Crystal  Space group  Theory  Result
AgInAu  R-3m  r2SCAN  conventional cell volume (hexagonal axes) 398.1 Å³; number of formula units Z 6; volume per atom 22.12 Å³
WTiO5  Pmn21  PBE  cell volume V 189.5 Å³; number of formula units Z 2
VCsPS5  P-1  r2SCAN+rVV10  conventional cell volume (Z = 2) 410.9 Å³
Al3Ba3SiGe2  R32  PBE  volume of the conventional unit cell (hexagonal axes, 27 atoms) 770.7 Å³
Ag4Mg2Sr5Ba  I4/mmm  PBEsol  unit cell volume 747.0 Å³; number of formula units Z 2
AlGaN2  P3m1  PBEsol  unit-cell volume 43.70 Å³; number of formula units Z 1
CoLaSi2  Cmcm  PBEsol  volume of the conventional unit cell 278.4 Å³; number of formula units Z 4
silver bismuth sulfide  R-3m  HSE06  cell volume V (hexagonal axes) 268.4 Å³; number of formula units Z 3
PdH  Fm-3m  vdW-DF-cx  volume of the unit cell 68.08 Å³; number of formula units Z 4
ordered Zr0.5Ti0.5N  R-3m  r2SCAN  cell volume (hexagonal axes) 129.8 Å³; number of atoms in the cell 12
BiHgLi6  R-3m  PBEsol  unit cell volume (hexagonal axes, 24 atoms) 423.1 Å³
Zn2CdSTeSe  C2  PBEsol  unit cell volume 595.5 Å³; number of atoms in the cell 24